Calculated properties

r2SCAN+U run on monoclinic Fe3Te3O9(TeO3) (space group #14) finished: distance to the convex hull = 9 meV/atom, mass density = 5.63 g/cm^3, energy of formation including the spin-orbit interaction = -1.337 eV/atom
r2SCAN+rVV10 run on triclinic C7H14ClN10NdO6 (space group #2) (remark: 4f levels left out) finished: distance to the convex hull = 209 meV/atom, mass density = 2.29 g/cm^3
r2SCAN+U run on Mn2(CO3)3 (space group P1) finished: distance to the convex hull = 70 meV/atom, mass density = 2.66 g/cm^3
r²SCAN run on orthorhombic Sc2SeS2 (space group #71) finished: distance to the convex hull = 13 meV/atom, cohesive energy Ec = 5.41 eV/atom, mass density = 3.39 g/cm^3
r2SCAN+rVV10 run on cubic Ag8Se6S (space group #200) finished: distance to the convex hull = 92 meV/atom, cohesive energy Ec = 2.99 eV/atom, mass density = 6.31 g/cm^3
r2SCAN+U run on LiBaTiF6 (space group C2/c) finished: distance to the convex hull = 21 meV/atom, mass density = 3.73 g/cm^3
r2SCAN+U run on RbCr(C2O4)2·2H2O (space group C2/m) finished: distance to the convex hull = 46 meV/atom, mass density = 2.37 g/cm^3
r2SCAN+rVV10 run on triclinic C16H12FNO5S (space group #2) finished: distance to the convex hull = 297 meV/atom, cohesive energy Ec = 5.12 eV/atom, mass density = 1.57 g/cm^3
r2SCAN+rVV10 run on Cd5Te4Se (space group P3m1) finished: distance to the convex hull = 14 meV/atom, cohesive energy Ec = 2.48 eV/atom, mass density = 5.74 g/cm^3, energy of formation including the spin-orbit interaction = -0.538 eV/atom
r2SCAN+rVV10 run on trigonal Ra3Sb2S8 (space group #164) finished: distance to the convex hull = 30 meV/atom, cohesive energy Ec = 3.98 eV/atom, mass density = 5.07 g/cm^3, energy of formation including the spin-orbit interaction = -1.265 eV/atom
r2SCAN+U run on rhombohedral zinc nickel iron oxide (ZnNiFe4O8) (space group #160) finished: distance to the convex hull = 61 meV/atom, mass density = 5.23 g/cm^3; vs measured: Zn0.5Ni0.5Fe2O4 (alloy, spinel, Fd-3m): density = 5.35 g/cm³ (ceramic, 298 K, X-ray density, X-ray diffraction)
r²SCAN run on monoclinic FePTe (space group #14) finished: distance to the convex hull = 74 meV/atom, cohesive energy Ec = 3.67 eV/atom, mass density = 7.16 g/cm^3, energy of formation including the spin-orbit interaction = -0.221 eV/atom
r2SCAN+rVV10 run on tetragonal RaSeS2 (space group #113) finished: distance to the convex hull = 0.0 meV/atom, cohesive energy Ec = 3.89 eV/atom, mass density = 5.67 g/cm^3, energy of formation including the spin-orbit interaction = -1.256 eV/atom
r²SCAN run on TlBi2NbO6 (space group R3) finished: distance to the convex hull = 77 meV/atom, cohesive energy Ec = 4.75 eV/atom, mass density = 7.75 g/cm^3, energy of formation including the spin-orbit interaction = -1.632 eV/atom
r²SCAN run on monoclinic NaYGe2O6 (space group #15) finished: distance to the convex hull = 12 meV/atom, cohesive energy Ec = 5.43 eV/atom, mass density = 4.31 g/cm^3
r²SCAN run on tetragonal rubidium thallium zinc fluoride (Rb2TlZn2F7) (space group #139) finished: distance to the convex hull = 17 meV/atom, cohesive energy Ec = 3.70 eV/atom, mass density = 5.68 g/cm^3, energy of formation including the spin-orbit interaction = -2.628 eV/atom
r2SCAN+rVV10 run on monoclinic C14H19NO3 (space group #9) finished: distance to the convex hull = 135 meV/atom, cohesive energy Ec = 4.73 eV/atom, mass density = 1.35 g/cm^3
r2SCAN+U+rVV10 run on monoclinic potassium vanadium chloride (K3VCl6) (space group #14) finished: distance to the convex hull = 23 meV/atom, mass density = 2.31 g/cm^3
r²SCAN run on KLi6BiO6 (space group R-3m) finished: distance to the convex hull = 0.0 meV/atom, cohesive energy Ec = 3.96 eV/atom, mass density = 4.32 g/cm^3, energy of formation including the spin-orbit interaction = -1.806 eV/atom
r²SCAN run on RaCmF5 (space group C2/c) finished: distance to the convex hull = 16 meV/atom, cohesive energy Ec = 5.58 eV/atom, mass density = 8.09 g/cm^3, total magnetic moment = 0.00 μB per formula unit, energy of formation including the spin-orbit interaction = -4.184 eV/atom
r2SCAN+rVV10 run on monoclinic rubidium calcium uranium telluride (Rb3Ca2UTe6) (space group #12) finished: distance to the convex hull = 0.0 meV/atom, cohesive energy Ec = 3.76 eV/atom, mass density = 4.92 g/cm^3, energy of formation including the spin-orbit interaction = -1.435 eV/atom
r²SCAN run on rhombohedral KY(SO4)2 (space group #148) finished: distance to the convex hull = 19 meV/atom, cohesive energy Ec = 5.05 eV/atom, mass density = 3.09 g/cm^3
r2SCAN+U run on tetragonal magnesium gallium titanium oxide (MgGaTiO4) (space group #91) finished: distance to the convex hull = 30 meV/atom, mass density = 4.62 g/cm^3
r²SCAN run on rhombohedral lithium americium tantalum oxide (LiAm3TaO6) (space group #167) finished: distance to the convex hull = 20 meV/atom, cohesive energy Ec = 5.95 eV/atom, mass density = 11.14 g/cm^3, energy of formation including the spin-orbit interaction = -2.887 eV/atom